DFT results

| Crystal | Space group | Theory | Mean atomic volume [Å³/atom] |
|---|---|---|---|
| Nb2RhGa3 | P63/mmc, no. 194 | DFT-r2SCAN | 15.2 |
| ZrWCSi | R3m, no. 160 | DFT-r2SCAN | 14.6 |
| Ca3Y2Sb4 | R3, no. 146 | DFT-r2SCAN | 30.3 |
| ScNb2Ga2 | P4/mbm, no. 127 | DFT-r2SCAN | 17.6 |